Simulation summary

- Zr$_3$Mn$_2$Ga$_6$ (Pmmn): DFT-r2SCAN percentage of the positive CTE contribution offset by negative-Grüneisen modes at 300 K (r2SCAN) 0.00 %, mean linear thermal expansion coefficient at 300 K within the full quasi-harmonic approximation (r2SCAN) 12.3 ppm/K
- ScNbGaC (P$\bar{6}$m2): DFT-r2SCAN percentage of the positive CTE contribution offset by negative-Grüneisen modes at 300 K (r2SCAN) 0.00 %, mean linear thermal expansion coefficient at 300 K within the full quasi-harmonic approximation (r2SCAN) 7.4 ppm/K
- ScAlB3 (Cmcm): DFT-r2SCAN percentage of the positive CTE contribution offset by negative-Grüneisen modes at 300 K (r2SCAN) 0.00 %, mean linear thermal expansion coefficient at 300 K within the full quasi-harmonic approximation (r2SCAN) 7.6 ppm/K, mean (∂P/∂T)_V (300–1000 K, r2SCAN) 5.19 MPa/K